Computed values

## Ru$_6$GaAl$_5$ [Immm]
DFT-r2SCAN results
visible light transmittance of a 10 nm film: 65 %
bandwidth of hyperbolic dispersion: 0.00 eV
avg. Im ε$_{inter}$ for λ from 800 to 2500 nm: 6.4

## Nb$_6$FeSn [Pm-3], Al atom occupying a Sn lattice site, sublattice concentration 1/4
PBEsol+DMFT results
largest long-lived d-shell local moment in the paramagnetic state: 0.702 μ_B
maximum instantaneous local moment of a d shell: 2.057 μ_B

## InGaSb2 [Pmn21], (110) surface, 8.7 Å film
DFT-HSE06 results
calculated bandgap energy: 1.0 eV
observed: bulk Ga0.5In0.5Sb (alloy, F-43m): band gap 0.34 eV

## Sc4SiPS2 [Cmme]
DFT-r2SCAN results
remark: doubtful: it includes the strain energy of another functional's geometry
energy relative to the I-4m2 ordering: 2.618 meV atom⁻¹